| Crystal | Symmetry | Method | Shear modulus [GPa] | Young's modulus [GPa] | Poisson ratio | Density [g/cm³] | Hydrostatic bulk modulus [GPa] | Universal anisotropy index |
|---|---|---|---|---|---|---|---|---|
| Nb12WAl3 | Pmmm, #47 | r2SCAN | 62.0 | 167 | 0.34 | 8.19 | 177 | 0.52 |
| MgNi2P2 | I4/mmm, #139 | r2SCAN | 45.8 | 124 | 0.36 | 5.16 | 143 | 1.1 |